Computed values

DFT-r2SCAN gives IrNiSi in F-43m a unit cell volume (12 atoms) of 161.2 Å³.
HSE06+D3 gives BiCdO2Cl in P4mm, no. 99 a unit-cell volume of 98.05 Å³ and a number of atoms in the cell of 5.
DFT-PBEsol gives Ag3TaSe2Te2 in Cmm2, no. 35 a cell volume V of 477.2 Å³ and a number of formula units Z of 2.
DFT-r2SCAN predicts that In2GaN3 in P-3m1, no. 164 has a unit cell volume of 69.48 Å³ and a number of atoms in the cell of 6.
DFT-PBE gives ferrite (iron) a unit-cell volume of 22.71 Å³ and a number of atoms in the cell of 2.
DFT-PBEsol predicts that Mo2RuCu in P4mm, no. 99 has a volume of the unit cell (Z = 1) of 55.84 Å³.
DFT-r2SCAN predicts that CaAl2Sb2 in R-3m, no. 166 has a unit-cell volume (hexagonal axes) of 428.6 Å³ and a number of atoms in the cell of 15.
PET-OMat-S (machine-learned potential) predicts that CaCuGeSe3 in P-6, no. 174 has a unit-cell volume of 144.0 Å³ and a number of atoms in the cell of 6.
DFT-HSE06 predicts that Sr6YAl(BO3)6 in R-3, no. 148 has a unit cell volume (hexagonal axes, 96 atoms) of 1171 Å³.
PBE+D3(BJ) predicts that SnMoSe2Te2 in P-6m2, no. 187 has a unit cell volume (6 atoms) of 143.2 Å³ and a volume per atom of 23.87 Å³.
DFT-PBE predicts that Rb2ScAgBr6 in I4/mmm, no. 139 has a volume of the unit cell of 674.5 Å³, a number of atoms in the cell of 20 and a volume per atom of 33.72 Å³.
SevenNet-l3i5 (machine-learned potential) gives Mn2OsSi in F-43m, no. 216 a unit cell volume of 194.5 Å³ and a number of atoms in the cell of 16.
DFT-r2SCAN predicts that Rh3BiTe in Pmc21, no. 26 has a unit cell volume (Z = 2) of 201.5 Å³.
r²SCAN+U+rVV10 predicts that LiMn4O8 in Cm has a conventional cell volume of 270.4 Å³ and a number of atoms in the cell of 26.
HISS gives Cr2InTaO6 in R3, no. 146 (remark: doubtful: this method may have relaxed the cell to another structure than the given one) a volume of the unit cell (hexagonal axes) of 348.4 Å³, a number of atoms in the cell of 30 and a volume per atom of 11.61 Å³.
DFT-r2SCAN predicts that Ag2HPS4 in P1, no. 1 has a unit cell volume (8 atoms) of 159.3 Å³.
r²SCAN+D3(BJ)+SOC gives NbMo3S2Se6 in P3m1, no. 156 a unit cell volume (Z = 1) of 241.8 Å³.
DFT-r2SCAN predicts that CaAu4Bi in F-43m, no. 216 has a cell volume of 510.5 Å³ and a number of atoms in the cell of 24.
DFT-PBEsol predicts that NaNbO3 in Pm-3m has a unit cell volume of 61.38 Å³, a number of atoms in the cell of 5 and a volume per atom of 12.28 Å³.
DFT-PBEsol gives ZnIrBr6 in P-3, no. 147 a cell volume of 613.3 Å³ and a number of formula units Z of 3.
DFT-r2SCAN gives wurtz-kesterite Li2ZnGeSe4 a unit-cell volume (Z = 2) of 375.2 Å³.
DFT-r2SCAN predicts that Zr3As2 in Pnma, no. 62 has a cell volume (20 atoms) of 404.2 Å³.
DFT-HSE06 gives TiCo2Ga3 in Cmcm, no. 63 a cell volume V (24 atoms) of 330.7 Å³.
DFT-r2SCAN gives Ni2C in P-3m1, no. 164 a conventional cell volume (48 atoms) of 478.6 Å³ and a volume per atom of 9.970 Å³.